Simulation summary

[r2SCAN + SOC] Fe₆CoAl (space group No. 123): magnetic hardness parameter = 0.21, spin magnetisation = 2.14 T
[r2SCAN + SOC] FeCo₃Ge (space group No. 63): magnetic hardness parameter = 0.33, bound on the energy product = 320 kJ/m³, spin magnetisation = 1.53 T